First-principles data

Mn₃SiO₄F₂ (Pnma) was studied in r2SCAN+U shifted to the HSE06 gap, where its refractive index at long wavelengths equals 1.69, its electronic permittivity equals 2.84, its refractive index at 589 nm equals 1.71, its birefringence at long wavelengths equals 0.008, its birefringence at 589 nm equals 0.009 and its Abbe number equals 51.